Calculated properties

Mg4ZrN4 (P-1)
functional: DFT-r2SCAN
electron effective mass m*: 0.39 m_0

strontium titanium oxide (SrTiO3) (R-3c, rhombohedral), neutral Vac_Sr center, 40-atom supercell, referenced to the pure elements
functional: MACE-MPA-0 (machine-learned potential)
formation enthalpy: 7.71 eV

CsPrS2 (R-3m, rhombohedral), T = 300 K
functional: r2SCAN+rVV10
median phonon MFP for thermal transport: 20 nm
thermal-conductivity-weighted median phonon group velocity: 2.0 km s⁻¹
median relaxation time τ of the heat carriers: 12 ps

BiTaO4 (Pnna), interstitial O
functional: r2SCAN with HSE06 band edges
zero-phonon energy for hole capture at a centre of charge -1: 2.51 eV
dFC (hole capture, initial charge state -1): 1.92 eV

C49 ZrSi2(010)/HfO2(010) [Pbca] junction
functional: r2SCAN+rVV10
remark: this method failed a lab check: work of separation
work of separation W_sep: 2.44 J/m^2

strontium orthovanadate (Sr3V2O8) (C2, monoclinic), (100)-oriented surface, 8.7 Å thick film
functional: DFT-HSE06
E_vac − E_CBM: 2.16 eV

Ta4BS5 (C2/m)
functional: r2SCAN+rVV10
bulk elastic modulus: 100 GPa

Co10TiAl (Imm2, orthorhombic)
functional: BLYP
remark: doubtful
calculated energy gap: 0.00 eV

Ag2AuF8 (C2/m, monoclinic)
functional: DFT-r2SCAN
g(EF): 0.20 per eV per atom

Li3Ce2YSe6 (C2/m)
functional: DFT-r2SCAN
largest local spin moment inside an integration sphere: 1.01 μB

Ba2InBiO (P2_1/m, monoclinic)
functional: r2SCAN+rVV10
average net Bader charge per Ba atom: 1.35 e
average net Bader charge per In atom: 0.05 e
average net Bader charge per Bi atom: -1.36 e
average net Bader charge per O atom: -1.39 e

Cr2AgS4 (Fd-3m, cubic), all spins aligned parallel
functional: mBEEF
net magnetization: 0.75 Bohr magnetons per atom

Li2AlBS4 (I-4, tetragonal)
functional: DFT-HSE06
enthalpy of formation: -1.14 eV atom⁻¹

tetragonal CuInS2(103)/anti-PbCl2-type Cs2S(100) junction
functional: r2SCAN+rVV10
work of separation W_sep: 0.79 J/m^2
closest atomic contact across the interface: 2.44 Å
dipole potential step across the interface: 3.31 eV

In2GaAlP3Sb (Cm, monoclinic), +1% isotropic strain within the (001) plane
functional: DFT-PBEsol
lowest optical-branch frequency at the BZ center (negative for an imaginary mode): 56.51 cm-1

NiPd2Ag (P4/mmm)
functional: DFT-r2SCAN
maximum atomic magnetic moment μ_max: 1.08 μB
saturation magnetization: 0.27 T
absolute DOS spin polarization at EF: 40 %